Crystal	Symmetry	Method	Result
MgTiO3	R3m	PBEsol+U	unit cell volume (hexagonal axes) 175.2 Å³; number of atoms in the cell 15
orthorhombic PtAsS	Pca2₁	r²SCAN	unit cell volume 215.5 Å³; number of atoms in the cell 12; volume per atom 17.96 Å³
tetragonal CoTa₄Si	I422	LDA	unit cell volume 182.4 Å³; number of formula units Z 2
monoclinic PaPr₂Rb₂Se₆	C2/m	r2SCAN+rVV10	unit cell volume (Z = 2) 768.7 Å³; volume per atom 34.94 Å³
Zn3Te4	C2	r2SCAN+rVV10	unit cell volume (Z = 2) 409.6 Å³
trigonal AlGa₃In₂N₆	P3m1	r²SCAN	unit cell volume 150.7 Å³; number of atoms in the cell 12
trigonal Cd₂CaAsSb	P3m1	GGA-PBEsol	unit cell volume (5 atoms) 128.7 Å³
tetragonal ZnRuLaB₂	I4̄m2	r²SCAN	unit cell volume 150.8 Å³; number of atoms in the cell 10